With TPSS, we obtain for HfMoN₂ [P312] a conventional cell volume of 131.3 Å³ and a number of formula units Z of 3.

With DFT-PBEsol, we obtain for Mg₂La [Fd3̄m] a conventional cell volume of 653.7 Å³ and a number of atoms in the cell of 24.

With DFT (LDA), we obtain for Ti₂SiPTe₂ [P4̄m2] a conventional cell volume (Z = 1) of 113.9 Å³.

With r2SCAN+rVV10, we obtain for VMnSb2 [P-3m1] a conventional cell volume (4 atoms) of 83.60 Å³ and a volume per atom of 20.90 Å³.

With DFT-PBE, we obtain for CuAu-ordered GaAlN2 [P-4m2] a conventional cell volume of 44.88 Å³ and a number of formula units Z of 1.

Calculations on Li₂CrReO₆ [R3] with r2SCAN+U yield a conventional cell volume (hexagonal axes, Z = 3) of 288.0 Å³.

With DFT-PBEsol, we obtain for KNaMnH6 [F-43m] a conventional cell volume (Z = 4) of 459.4 Å³.

With r2SCAN+rVV10, we obtain for Co₃IrNi₂ [P2/m] a conventional cell volume (6 atoms) of 68.03 Å³.

Calculations on ordered Sn₀.₅Si₀.₅O₂ [P2] with DFT-PBE yield a conventional cell volume (18 atoms) of 281.5 Å³.

Calculations on ordered FeRu₂In₀.₅Ga₀.₅ [P4/mmm] with DFT (LDA) yield a conventional cell volume of 106.4 Å³ and a number of atoms in the cell of 8.

Calculations on NbCl₅ [P6₃/mmc] with r2SCAN+D3(BJ) (remark: doubtful: two programs disagree under rev-vdW-DF2) yield a conventional cell volume (12 atoms) of 368.6 Å³.

With r2SCAN+rVV10, we obtain for tetragonal CsAuBr3 perovskite [I4/mmm] a conventional cell volume of 664.4 Å³ and a number of atoms in the cell of 20.

With DFT-HSE06, we obtain for LiBiO₃ [R3̄] a conventional cell volume (hexagonal axes) of 375.0 Å³ and a number of formula units Z of 6.

With DFT-r2SCAN, we obtain for Sr4CaS5 [I4/mmm] a conventional cell volume of 535.0 Å³ and a number of formula units Z of 2.

Calculations on Pb₂Mo₂NO₅ [P4/mmm] with DFT-PBEsol yield a conventional cell volume of 125.2 Å³ and a number of formula units Z of 1.

Calculations on 211 MAX phase Ta₂AlC with DFT-r2SCAN yield a conventional cell volume of 114.1 Å³, a number of formula units Z of 2 and a volume per atom of 14.26 Å³.

Calculations on Cs2SnGeBr6 [P4/mmm] with DFT-PBEsol yield a conventional cell volume of 355.8 Å³, a number of atoms in the cell of 10 and a volume per atom of 35.58 Å³.

Calculations on Ga₂ZrSe₄ [P3m1] with DFT-HSE06 yield a conventional cell volume (Z = 1) of 197.5 Å³.

With r2SCAN+D3(BJ), we obtain for C8H7SbO2 [P21] a conventional cell volume of 422.7 Å³ and a number of formula units Z of 2.

With EAM (force field), we obtain for Ag2Cu4Al [Imm2] (remark: doubtful: it relaxed to a cell whose proportions differ from the given one's by over 8%) a conventional cell volume (14 atoms) of 201.6 Å³.

With PET-MAD-S 1.6 (machine-learned potential), we obtain for HfPd₂Al [P6₃/mmc] a conventional cell volume (8 atoms) of 134.0 Å³.

With SevenNet-0 (machine-learned potential), we obtain for HfVSi₂C₄ [P3m1] a conventional cell volume of 95.24 Å³, a number of atoms in the cell of 8 and a volume per atom of 11.91 Å³.

With DFT-r2SCAN, we obtain for L21-TiNi₂Al a conventional cell volume of 199.9 Å³ and a number of atoms in the cell of 16.

With GAM, we obtain for Y₆Fe₄AgAu [I4/mmm] (remark: doubtful) a conventional cell volume of 550.4 Å³ and a number of atoms in the cell of 24.